Simulation summary

crystal; symmetry; system; functional; remark; result; measured
Ag2MnF5; C2/c; -; HSE06 hybrid DFT; -; theoretical direct band gap 3.69 eV; -
NaIn2CrCl6; P21/c; -; r2SCAN+U+rVV10; -; "convex hull distance ΔE_hull 28 meV per atom; ρ_calc 3.47 g/cm³"; -
Ru5Ir3; Pmm2; -; r2SCAN meta-GGA; -; "average Ru Bader charge 0.10 e; average Ir Bader charge -0.17 e"; -
Ti5Si3; I4/mcm; -; r2SCAN meta-GGA; -; theoretical band-gap energy 0.00 eV; Ti5Si3 (P63/mcm): band gap = 0 eV (metallic, no gap)
GaAl2P3; P3m1; under 1.5 GPa; r2SCAN meta-GGA; -; mean atomic volume 20.1 Å^3/atom; -
Cu2InGaTe2Se2; C2; conduction electrons; r2SCAN+SOC; The undoped crystal's own electrons and holes change the coefficient by 10 μV/K or more up to 10¹⁸ per cm³ at 600 K and up to 10¹⁹ at 900 K, and the second set's often at heavier doping and lower temperature too. Those values hang on the gap, and on giving electrons and holes the same relaxation time. r2SCAN usually makes a gap too narrow. HSE06 gives these bands a gap of 0.84 eV; "peak thermoelectric power factor per relaxation time at 300 K for a thermopower magnitude of 100 μV/K or more 0.84 ×10¹⁰ W/(m K² s); peak thermoelectric power factor per relaxation time at 600 K for a thermopower magnitude of 100 μV/K or more 2.7 ×10¹⁰ W/(m K² s)"; -
Ti4Ta2Au3C3; C2/c; -; r2SCAN meta-GGA; -; g(EF) 0.42 per eV per atom; -
LuZn12; I4/mmm; -; r2SCAN meta-GGA; -; "ħω_p (intraband, unscreened) 5.98 eV; smallest principal Drude plasma energy ħω_p 5.23 eV; lowest bulk plasmon energy 12.47 eV; percentage of solar radiation absorbed by an opaque slab 31 %; VLT (10 nm film) 10 %; width of the photon-energy range with hyperbolic dispersion 0.00 eV"; -
SrSiAs2; I-42d; -; r2SCAN+rVV10 and r2SCAN; -; "Fröhlich polaron constant α of conduction electrons 0.763; Eb (electron polaron) 16 meV; polaronic electron mass 0.45 mₑ; hole Fröhlich parameter αh 0.655; stabilisation energy of the hole polaron 14 meV; hole polaron effective mass 0.34 mₑ"; -
La6CoIn2; C2/m; -; r2SCAN meta-GGA; -; g(EF) 0.92 per eV per atom; -
CsPd2F5; Imma; temp. 300 K; r2SCAN meta-GGA; -; "lattice thermal conductivity (kL) 1.3 W/m-K; phonon thermal conductivity of the isotopically pure crystal 1.3 W/m-K; lattice thermal conductivity κL for 100 nm grains 1.1 W/m-K; thermal diffusivity α (lattice only) 0.60 mm²/s; isochoric heat capacity per unit volume 2.12 MJ/(m³ K); heat-capacity-weighted anharmonic linewidth-to-frequency ratio in percent 5.4"; -
amorphous Ge50Sb5Sn15Te30; -; -; r2SCAN+rVV10; "a learned potential made the glass; this method failed its lab check; its conductivities tend to be low"; "κ at 300 K in the Allen-Feldman model 0.194 W/m-K; thermal diffusivity α at 300 K 0.140 mm²/s"; -